FeLiF6 (space group R-3), +3.6% shear strain between [0001] and [11-20]
functional: G0W0+BSE
binding energy of the lowest Q = 0 exciton: 3.710 eV
lowest optically allowed excitonic transition energy: 3.740 eV

B2 RhAl (space group Pm-3m), -2% biaxial strain in the (110) plane
functional: rev-vdW-DF2
lowest optical phonon frequency at Γ (imaginary shown as negative): 262.5 cm^-1